crystal & functional & remark & amorphous limit of thermal conductivity (Cahill–Pohl) at room temperature [W m-1 K-1] & glass-limit thermal conductivity from Cahill's formula for T ≫ ΘD [W m-1 K-1] & longitudinal sound velocity [km s⁻¹] & vT [km s⁻¹] \\
\hline
amorphous Hf–Zr–O (18 at.% Hf, 15.3 at.% Zr and 66.7 at.% O) & r2SCAN+rVV10 & a learned potential made the glass & 0.98 & 1.1 & 5.23 & 2.71 \\
amorphous B69N31 at 2.935 g/cm³ & r2SCAN+rVV10 & a learned potential made the glass & 1.9 & 4.9 & 14.0 & 8.68 \\
amorphous B–Y–Al–O (20 at.% B, 12.8 at.% Y, 7.2 at.% Al and 60 at.% O) & r2SCAN+rVV10 & a learned potential made the glass & 1.1 & 1.3 & 5.73 & 3.01 \\
amorphous Hf–Lu–Sr–O–N (33.8 at.% Hf, 3.6 at.% Lu, 2.4 at.% Sr, 30.1 at.% O and 30.1 at.% N) & r2SCAN+rVV10 & a learned potential made the glass & 0.86 & 0.95 & 4.63 & 2.47 \\